DFT results

Task: estimate the r2SCAN+rVV10 with HSE06 band edges result for H_i in Rb2Se2 (space group P-62m) (at the defect's most favorable μ limit) (remark: further charges may be stable).
Answer: formation energy (charge +1, Fermi level at VBM) 0.93 eV, formation energy (charge 0, Fermi level at VBM) 0.90 eV and formation energy (charge -1, Fermi level at VBM) 1.87 eV

Q: What does r2SCAN+rVV10 give for CuTh4Se3 (space group I4/mmm)?
A: The G is 42 GPa and the Young's modulus is 111 GPa.

Task: estimate the r²SCAN result for alpha-zirconium fluoride.
Answer: bulk modulus B 106 GPa

Task: estimate the GGA-PBEsol result for ordered CdGe0.5Si0.5N2 (space group I-4) (lattice parameters set to Zn2GeSiN4 values).
Answer: static dielectric constant 9

Task: estimate the r2SCAN+rVV10 result for AuV2Te6 (space group C2/m).
Answer: bulk modulus B 40 GPa

Q: What does SevenNet-l3i5 (machine-learned potential) give for GdScO2 (space group R-3m)?
A: The c44 is 27.71 GPa, the Poisson's ratio from the Hill-averaged bulk and shear moduli is 0.320, the polycrystalline P-wave velocity is 5.035 km s⁻¹, the shear sound speed (polycrystalline) is 2.593 km s⁻¹ and the Debye temperature Θ_D from the average sound velocity is 330.9 K.

Q: What does r²SCAN give for MgHgP2O7 (space group P-1)?
A: The atomic volume is 12 Å3/atom.

Q: What does r2SCAN with HSE06 band edges give for V_O in silver(I) tungstate (Ag2WO4) (space group Pnnm) (8h site at (0.19, 0.42, 0.26)) (remark: further charges may be stable)?
A: The unpaired-spin count for q = +2 is 0.00, the unpaired-spin count for q = 0 is 0.00 and the unpaired-spin count for q = -1 is 1.

Q: What does r²SCAN give for Pt4Bi3Sb5 (space group Pm)?
A: The atomic volume is 25 Å3/atom.

Q: What does GGA-PBEsol give for Rb3AuSeS (space group R3c) (on the lattice of K3AuSeS)?
A: The softest optical mode frequency at q = 0 (negative if unstable) is 44.42 1/cm, the mean electronic dielectric constant ε_∞ is 3.873, the n_∞ (orientational average) is 1.968 and the birefringence (n_e − n_o) is 0.352.

Q: What does r²SCAN give for SrCaPd6Ga (space group Cm)?
A: The shear sound speed (polycrystalline) is 2.054 km s⁻¹ and the Debye temperature Θ_D from the average sound velocity is 259.4 K.

Q: What does r²SCAN give for Sc4RuRh2 (space group R-3m)?
A: The ρ × λ (worst axis) is 23.2 ×10⁻¹⁶ Ω m².

Q: What does revTPSS give for ordered TiSi0.5Ge0.5 (space group Pmmm) (remark: doubtful: it includes the strain energy of another functional's geometry)?
A: The ΔE_f is -0.6 eV/atom.

Q: What does r²SCAN give for a self-trapped hole (STH) in ZnInPS (space group R3m) (remark: no self-trapped carrier was found)?
A: The trapping energy E_trap is 0.00 eV.

Task: estimate the r²SCAN result for CaZrIr2Al (space group I-4m2).
Answer: main component V_zz of the EFG tensor at Ca 2.68 ×10²¹ V/m², calcium electric field gradient (EFG) asymmetry parameter 0.00, magnitude of the Ca quadrupole coupling constant 2.64 MHz, frequency of the uppermost Ca NQR line 0.567 MHz, main component V_zz of the EFG tensor at Zr 5.38 ×10²¹ V/m² and zirconium electric field gradient (EFG) asymmetry parameter 0.00

Q: What does r²SCAN give for Nb4SnC2Se (space group P-6m2)?
A: The g(E_F) is 0.39 per eV per atom.

Task: estimate the r²SCAN result for half-Heusler NbCoSb.
Answer: theoretical energy gap including spin-orbit interaction 0.00 eV

Q: What does HSE06 give for aluminium tantalate (AlTaO4) (space group P2/c)?
A: The theoretical energy gap is 5.3 eV.

Task: estimate the r²SCAN result for the (001) surface of ScSi (space group I41/amd).
Answer: surface energy σ 1.2 J/m²

Q: What does r²SCAN give for a TiTa3CoOs3Sb4(01-12) slab (space group R3m) (spin polarization neglected) (remark: may be polar)?
A: The surface energy σ is 2.1 J/m².

Q: What does r²SCAN give for ZrCuGeP (space group P4/nmm)?
A: The average Bader charge of Zr is 1.65 e, the average Bader charge of Cu is 0.16 e, the average Bader charge of Ge is -0.59 e and the average Bader charge of P is -1.22 e.

Q: What does r2SCAN+rVV10 give for CaS2O3·6H2O (space group P-1)?
A: The G is 15.7 GPa, the Young's modulus is 40.9 GPa, the Poisson ratio is 0.30, the mass density is 1.98 g/cc, the incompressibility K is 33.7 GPa and the universal elastic anisotropy index is 0.49.
As measured, it has a density of 1.87 g/cm³ (298 K).

Task: estimate the r²SCAN result for lanthanum aluminum germanide (LaAlGe) (space group P6_3/mmc).
Answer: g(E_F) 0.25 per eV per atom

Q: What does HSE06 with r2SCAN's spin-orbit shift give for 1L-Bi2Te2S/1L-BiTeCl?
A: The theoretical E_g(BiTeCl) is 1.54 eV.

Task: estimate the r²SCAN result for In5NAs3Sb (space group R3m).
Answer: electronic density of states near the Fermi level (within about 0.2 eV) 0.084 states/eV per atom

Task: estimate the rVV10 result for 1T-tin(IV) selenide (pressure: 4 GPa).
Answer: softest optical mode frequency at q = 0 (negative if unstable) 136.8 1/cm

Q: What does r²SCAN give for La2AgIn8 (space group P4/mmm)?
A: The CIE L* is 88, the CIE a* is -2, the color parameter b* is 6 and the C*_ab is 6.

Q: What does HSE06 + spin-orbit coupling give for γ-gallium(II) selenide (space group R3m)?
A: The intrinsic σ/τ along the a axis at 900 K is 7.6e-05 ×10¹⁸ per Ω m s.

Task: estimate the r2SCAN+U result for Sr2Cu(AsO4)2 (space group C2/m).
Answer: magnitude of the Cu quadrupole coupling constant 46.1 MHz, frequency of the uppermost Cu NQR line 23.2 MHz, main component V_zz of the EFG tensor at As 5.67 ×10²¹ V/m², arsenic electric field gradient (EFG) asymmetry parameter 0.90, magnitude of the As quadrupole coupling constant 42.7 MHz and frequency of the uppermost As NQR line 24.0 MHz

Q: What does r2SCAN+rVV10 with HSE06 band edges give for Te_Cd in ordered Mg0.25Cd0.75Te (space group I-42m) (4d position, fractional coordinates 0, 0.5, 0.25)?
A: The (+2/+1) level relative to the valence band maximum is 0.21 eV, the (+2/+1) level's depth below the conduction band minimum is 1.80 eV, the (+1/0) level relative to the valence band maximum is 0.58 eV, the (+1/0) level's depth below the conduction band minimum is 1.43 eV, the (0/−1) level relative to the valence band maximum is 1.47 eV and the (0/−1) level's depth below the conduction band minimum is 0.55 eV.

Q: What does r2SCAN with HSE06 band edges give for La_Ca in triclinic CaSi2O5 (Wyckoff 2i, x = 0.11, y = 0.53, z = 0.21, growth conditions giving the defect its lowest formation energy) (remark: further charges may be stable)?
A: The formation energy (charge +1, Fermi level at VBM) is -3.54 eV.

Q: What does r²SCAN give for the (110) surface of Zr4Ir (space group I4/m)?
A: The workfunction is 3.6 eV.